Computed values

Q: What does r²SCAN+rVV10 give for Ce3LaCs4Se8 in R-3m, No. 166?
A: The cell volume (hexagonal axes) is 1687 Å³ and the number of atoms in the cell is 48.

Task: estimate the LDA result for MoSSe in Pm, No. 6.
Answer: cell volume 219.5 Å³, number of atoms in the cell 12 and volume per atom 18.29 Å³

Q: What does r²SCAN give for GaScO3 in C2/m, No. 12?
A: The cell volume is 236.0 Å³ and the number of formula units Z is 4.

Q: What does r²SCAN give for Zn3Sc in Fm-3m, No. 225?
A: The cell volume is 250.3 Å³, the number of atoms in the cell is 16 and the volume per atom is 15.64 Å³.

Task: estimate the PBEsol result for InAuAg2 in F222, No. 22.
Answer: cell volume 284.1 Å³ and number of formula units Z 4

Q: What does r²SCAN give for BiLi4K2As in Pmm2, No. 25?
A: The cell volume (Z = 1) is 209.6 Å³.

Task: estimate the r²SCAN+rVV10 result for AuAg2FrS2 in C2/m, No. 12.
Answer: cell volume (12 atoms) 349.2 Å³ and volume per atom 29.10 Å³

Q: What does r²SCAN give for RuCaSi in P4/nmm, No. 129?
A: The cell volume is 120.1 Å³ and the number of atoms in the cell is 6.